DFT results

Within Boltzmann equation in PET-OMat (on a structure that the potential relaxed and DFT didn't), BaGaBO4 (space group P-6, No. 174) (temperature: 300) is found to have a thermal-conductivity-weighted median phonon mean free path at 300 K from the BTE with a machine-learning interatomic potential of 18.1 nm. Within Boltzmann equation in PET-MAD (on a structure that the potential relaxed and DFT didn't), half-Heusler LiMgBi (space group F-43m) (temperature: 300) is found to have a thermal-conductivity-weighted median phonon mean free path at 300 K from the BTE with a machine-learning interatomic potential of 120.8 nm. Na2LaYO4 (space group I-4m2, No. 119) (temperature: 300) was studied in Boltzmann equation in PET-MAD (on a structure that the potential relaxed and DFT didn't), where its thermal-conductivity-weighted median phonon mean free path at 300 K from the BTE with a machine-learning interatomic potential equals 26.4 nm. Within Boltzmann equation in PET-MAD (on a structure that the potential relaxed and DFT didn't), SrTiB2O6 (space group R-3, No. 148) (temperature: 300) is found to have a thermal-conductivity-weighted median phonon mean free path at 300 K from the BTE with a machine-learning interatomic potential of 16.0 nm.